We ran r2SCAN+U on HoCrO4 (holmium chromium oxide) in I41/a and found that its O NQCC (absolute value) is 3.25 MHz and its highest ν_NQR(O) is 0.906 MHz. When CmPN2 in C2/c is calculated with r²SCAN, the energy above the ground-state hull is 41 meV per atom, the atomisation energy per atom is 5.24 eV per atom, the mass density is 7.98 g cm⁻³, the net magnetic moment is 0.00 μB per formula unit and the E_form (SOC) is -1.043 eV per atom. When CsPb2VI8 (cesium lead vanadium iodide) in P-1 is calculated with r2SCAN+U+rVV10, the formation energy from the elements is -0.84 eV per atom. When intermetallic V3Fe4Zn in R-3m is calculated with r²SCAN, the λ_dip (reflectance) is 570 nm and the reflectivity at the dip is 49 %. We ran r2SCAN+U on Rb3CdNp2O9 (rubidium cadmium neptunium oxide) in P3m1 and found that its Bader partial charge averaged over Rb sites is 0.86 e, its Bader partial charge averaged over Cd sites is 1.39 e, its Bader partial charge averaged over Np sites is 2.86 e and its Bader partial charge averaged over O sites is -1.07 e. When Heusler ScAg2In is calculated with r²SCAN, the imaginary dielectric function ε2 (interband only) at 0.5 eV is 19, the imaginary dielectric function ε2 (interband only) at 0.75 eV is 12, the imaginary dielectric function ε2 (interband only) at 1 eV is 12, the imaginary dielectric function ε2 (interband only) at 1.25 eV is 26, the imaginary dielectric function ε2 (interband only) at 1.5 eV is 26 and the imaginary dielectric function ε2 (interband only) at 2 eV is 15. We ran r²SCAN on Hf2TaN4 (hafnium tantalum nitride) in Fd-3m and found that its density of states at the Fermi energy including spin-orbit interaction is 0.40 per eV per atom and its SOC-corrected cohesive energy is 7.11 eV per atom. When Na2Ba6Si4O15 in P21/c is calculated with r²SCAN, the average atomic basin volume of sodium from Bader analysis is 7.8 Å³, the average atomic basin volume of barium from Bader analysis is 23.7 Å³, the average atomic basin volume of silicon from Bader analysis is 2.8 Å³ and the average atomic basin volume of oxygen from Bader analysis is 16.2 Å³. We ran BLYP on CaInVF6 in P312 and found that its magnetization M is 0.22 μB/atom. We ran r2SCAN+rVV10 on the (010) surface of C4H7InO5 in Cmcm (ending in 2 H (out of C2H2) over 2 C (out of C2H2), 4 H, H, 2 C, 4 O, O, 2 H (out of C2H2), 2 In, 2 C (out of C2H2) and 4 H) and found that its specific surface energy is 0.15 J m⁻². We ran r²SCAN on intermetallic SrPd4In6 in I-42m and found that its mean imaginary part of the interband dielectric function from 800 to 2500 nm is 30. We ran r²SCAN on RbAs2F7 in P1 and found that its average atomic basin volume of rubidium from Bader analysis is 26.1 Å³, its average atomic basin volume of arsenic from Bader analysis is 17.1 Å³ and its average atomic basin volume of fluorine from Bader analysis is 16.1 Å³. We ran r2SCAN+U on La2CoMnO6 (lanthanum cobalt manganese oxide) in C2/m and found that its mass density is 6.87 g cm⁻³. We ran r2SCAN with HSE06 band edges on an aluminum vacancy in ordered Ga0.5Al1.5O3 in R-3 (Wyck. 6c, x/a = 0, y/b = 0, z/c = 0.43) and found that its full width at half maximum of the emission band at 300 K for electron capture at charge -2 is 0.81 eV. When Ba4Sb3 (barium antimonide) in I-43d is calculated with r2SCAN+rVV10, the elastic constant C11 is 60.4 GPa, the elastic constant C12 is 15.7 GPa and the elastic constant C44 is 12.1 GPa. When B11 TiCu (applied [110]–[001] shear of +2.25%) is calculated with HSE, the calculated electronic band gap is 0.00 eV. When intermetallic YAg5Al7 in Imm2 is calculated with r²SCAN, the electronic density of states at the Fermi level N(EF) is 0.24 per eV per atom. We ran r2SCAN and r2SCAN+rVV10 on Ba2Sr2BiSbO in I4mm and found that its ordinary refractive index is 2.908 and its refractive index for polarisation parallel to the c-axis is 2.686. When a (201)-oriented surface of okayamalite (Ca2SiB2O7) (outermost layer 2 O, subsurface O) is calculated with r²SCAN, the energy of occupied surface states above the valence band maximum is 0.43 eV, the energy of the lowest unoccupied surface state below the CBM is 0.79 eV and the direction-averaged surface stress (tensile positive) is 1.1 N/m. We ran r²SCAN on the (100) surface of Ag3SbO4 in P4122 (ending in Ag over Ag and Sb, from the bulk band edges) and found that its surface IP is 5.72 eV. We ran r²SCAN on ordered Mg0.25Zn0.75S in I-42m and found that its S NQCC (absolute value) is 6.99 MHz and its highest ν_NQR(S) is 3.50 MHz. We ran r2SCAN+rVV10 on amorphous Al50Nb50 oxide (remark: a learned potential made the glass) and found that its harmonic heat capacity at 500 K is 0.697 J/g·K and its harmonic heat capacity at 600 K is 0.728 J/g·K. We ran r²SCAN on intermetallic AgZn7Al12 in R-3 and found that its Bader partial charge averaged over Ag sites is -0.48 e, its Bader partial charge averaged over Zn sites is -0.56 e and its Bader partial charge averaged over Al sites is 0.37 e. We ran r2SCAN+rVV10 on Ba2Cu2Te2S in C2/m and found that its energy separation ΔE to the next valence band is 0.01 eV. When Rb2KHg2F7 (rubidium potassium mercury fluoride) in I4/mmm is calculated with r²SCAN, the r2SCAN band gap before spin-orbit correction is 1.81 eV. We ran HSE on hydrogen in an interstitial position in orthorhombic Cu2ZnSiS4 and found that its (+/−) charge transition level above the VBM is 1.12 eV and its (+/−) charge transition level below the CBM is 1.54 eV. When YAlSe3 (yttrium aluminum selenide) in Pm is calculated with r2SCAN+rVV10, the formation energy from the elements is -1.57 eV per atom. When Bi2Sn3S6 (bismuth tin sulfide) in C2/m is calculated with r2SCAN+rVV10, the cell volume per atom is 25.4 A^3/atom. We ran r²SCAN on intermetallic Y4ScIn5 in P4/mmm and found that its average atomic basin volume of yttrium from Bader analysis is 18.6 Å³, its average atomic basin volume of scandium from Bader analysis is 13.7 Å³ and its average atomic basin volume of indium from Bader analysis is 33.6 Å³. When WMnP2 (tungsten manganese phosphide) in P63/mmc is calculated with r²SCAN, the CIE L* is 74, the a* (CIELAB colour) is 0.00, the colour coordinate b* is -1 and the CIELAB chroma is 1. We ran GGA-PBEsol on intermetallic Mn2Pt3Au3 in Pmmm and found that its magnetization M is 1.15 μB/atom. When ordered Mg0.75Zn0.25O in P4/mmm is calculated with r²SCAN, the centroid of the Mg-projected phonon DOS is 343 1/cm, the centroid of the Zn-projected phonon DOS is 186 1/cm and the centroid of the O-projected phonon DOS is 430 1/cm.